Q: What does MACE-MPA-0 (machine-learned potential) give for Ag₂Li₂SrP₂ (R3̄m)?
A: The unit cell volume (hexagonal axes) is 396.5 Å³ and the number of formula units Z is 3.

Q: What does PBEsol give for Hg₂Zn₂STe₂Se (Pm)?
A: The unit cell volume (8 atoms) is 218.5 Å³.

Q: What does PET-OMAD-S+D3(BJ) (machine-learned potential) give for RbAuCl₄ (P2₁/c)?
A: The unit cell volume is 646.8 Å³ and the number of formula units Z is 4.

Task: estimate the r2SCAN result for TiTaV₂O₆ (R3).
Answer: unit cell volume (hexagonal axes, 30 atoms) 325.9 Å³

Q: What does r²SCAN+rVV10 give for InW₃Te₃ (P6₃/m)?
A: The unit cell volume (Z = 2) is 359.1 Å³.

Q: What does PBEsol give for WGeO₄ (Pnna)?
A: The unit cell volume is 313.6 Å³ and the number of formula units Z is 4.

Task: estimate the PBE result for WHfC₂ (P6̄m2).
Answer: unit cell volume 46.78 Å³ and number of atoms in the cell 4

Q: What does PBEsol give for cubic CsNbO₃?
A: The unit cell volume is 68.88 Å³, the number of formula units Z is 1 and the volume per atom is 13.78 Å³.